GGA-PBEsol run on BeHgS2 (P3m1) finished: lowest optical phonon at the zone centre (negative if imaginary) = 58.30 cm⁻¹, mean lattice thermal conductivity at 300 K = 2.722 W/(m K), lattice thermal conductivity across the c axis at 300 K = 3.327 W/(m K), lattice thermal conductivity along the c axis at 300 K = 1.510 W/(m K), mean lattice thermal conductivity at 300 K with a single isotope of each element = 2.738 W/(m K)
DFT-LDA run on CaGe2 (P-3m1) finished: lowest optical phonon at the zone centre (negative if imaginary) = 163.0 cm⁻¹
GGA-PBEsol run on cubic potassium metatantalate, at p = 20 GPa finished: lowest optical phonon at the zone centre (negative if imaginary) = 131.5 cm⁻¹
PET-MAD-S 1.6 (machine-learned potential) run on Hf2Y (R-3m) finished: lowest optical phonon at the zone centre (negative if imaginary) = 72.65 cm⁻¹
MACE-MPA-0 (machine-learned potential) run on ScGaAl2N4 (P-42m), +3.6% biaxial strain in the (001) plane, other dimensions held finished: lowest optical phonon at the zone centre (negative if imaginary) = 183.9 cm⁻¹
PBE+D3(BJ) run on trigonal ordered MoSSe₀.₅Te₀.₅ (No. 156), -3% isotropic strain within the (0001) plane finished: lowest optical phonon at the zone centre (negative if imaginary) = 35.71 cm⁻¹
GGA-PBEsol run on trigonal PbMg₂N₂ (No. 164), in the CaMg₂N₂ lattice finished: lowest optical phonon at the zone centre (negative if imaginary) = 94.70 cm⁻¹
PET-OMat-S+D3(BJ) (machine-learned potential) run on monoclinic ordered Sc₀.₆In₀.₄N (No. 12) finished: lowest optical phonon at the zone centre (negative if imaginary) = 115.9 cm⁻¹